{"formula": "Ti4Ni3Pd2", "sg": "C2/m, #12", "xc": "r2SCAN", "θ_CW [K]": 287}
{"formula": "Mg2Ga2SeS4", "sg": "P-3m1, #164", "case": "substitutional Al on the Mg site (Al(Mg)), defect formation energy minimized over growth conditions", "xc": "r2SCAN+rVV10 with HSE06 band edges", "energy of formation for net charge +1 with the electron chemical potential at the VBM [eV]": -0.77, "energy of formation for net charge 0 with the electron chemical potential at the VBM [eV]": 0.54, "energy of formation for net charge -1 with the electron chemical potential at the VBM [eV]": 2.46}
{"formula": "CdScO(AsO4)", "sg": "C2/c, #15", "xc": "r2SCAN shifted to the HSE06 gap", "refractive index at 589 nm for light polarized almost perpendicular to the bc plane": 1.85, "RI at 589 nm (along b)": 1.94, "n(589 nm) at 3° from c": 1.95}
{"formula": "SnTeS4", "sg": "P2/m, #10", "xc": "r2SCAN+rVV10", "K_0 [GPa]": 33}